GGA-PBE predicts that trigonal ZrSiC2 (P3m1) has a unit cell volume (4 atoms) of 53.83 Å³ and a volume per atom of 13.46 Å³.

GGA-PBEsol predicts that fcc Co has a unit cell volume of 41.67 Å³ and a number of atoms in the cell of 4.

r²SCAN gives double perovskite Ba2CaTeO6 a unit cell volume of 594.8 Å³ and a number of formula units Z of 4.

r²SCAN predicts that tetragonal Fe2CoPd2 (I4/mmm) has a unit cell volume (Z = 2) of 131.6 Å³.

GGA-PBE gives B2 NiGa a unit cell volume of 24.88 Å³ and a number of atoms in the cell of 2.

GGA-PBEsol predicts that Ga2AlP3 (I-4m2) has a unit cell volume of 242.6 Å³ and a number of atoms in the cell of 12.

SOGGA11 gives cubic NpMn2 (Fd-3m) (remark: doubtful) a unit cell volume (24 atoms) of 323.3 Å³.

LDA gives Cu2SnS2Se (Cmc21) a unit cell volume of 488.2 Å³ and a number of atoms in the cell of 24.

rev-vdW-DF2 gives monoclinic Ga2AlTe3 (C2/m) a unit cell volume (24 atoms) of 740.8 Å³.

r²SCAN predicts that monoclinic Na2SrCeO4 (P2/m) has a unit cell volume (8 atoms) of 121.3 Å³ and a volume per atom of 15.16 Å³.

r²SCAN predicts that Ni3Al (I4/mmm) has a unit cell volume of 87.98 Å³ and a number of atoms in the cell of 8.

HISS predicts that orthorhombic PbZn3Se3Te (Pmm2) has a unit cell volume (8 atoms) of 221.9 Å³ and a volume per atom of 27.74 Å³.

HSE12+SOC predicts that CdHg3Se3Te (R3m) has a unit cell volume (hexagonal axes) of 727.4 Å³ and a number of atoms in the cell of 24.

SevenNet-0 (machine-learned potential) gives tetragonal Pb2ZrHfO6 (P4/mmm) a unit cell volume of 146.3 Å³, a number of formula units Z of 1 and a volume per atom of 14.63 Å³.

LDA predicts that hexagonal YMn2Al3 (P6/mmm) has a unit cell volume (18 atoms) of 287.2 Å³.

GGA-PBE predicts that SrIr2B2 (I4/mmm) has a unit cell volume (Z = 2) of 165.0 Å³.

r2SCAN+rVV10 gives cubic GeTe a unit cell volume (Z = 4) of 210.1 Å³ and a volume per atom of 26.26 Å³.

GGA-PBEsol predicts that orthorhombic Cu4Zn2SiGeSe8 (Amm2) has a unit cell volume of 676.5 Å³ and a number of atoms in the cell of 32.

SevenNet-0 (machine-learned potential) predicts that tetragonal CaCuOTe (P4/nmm) has a unit cell volume of 188.0 Å³ and a number of formula units Z of 2.

GGA-PBE gives monoclinic In2Sc2GaAlN6 (Cm) a unit cell volume (Z = 2) of 332.9 Å³ and a volume per atom of 13.87 Å³.

PET-OMat-S (machine-learned potential) gives La4ZrSc3Bi2Sb2 (C2) a unit cell volume of 706.0 Å³ and a number of atoms in the cell of 24.

r²SCAN predicts that (NH4)2Ge7O15 (C2/c) has a unit cell volume of 1409 Å³, a number of atoms in the cell of 128 and a volume per atom of 11.01 Å³.

MACE-MPA-0 (machine-learned potential) gives tetragonal V7Ir (I4/mmm) a unit cell volume of 215.7 Å³ and a number of atoms in the cell of 16.

MACE-MPA-0 (machine-learned potential) gives monoclinic Mg2CdHgTe4 (Pm) a unit cell volume of 294.2 Å³ and a number of formula units Z of 1.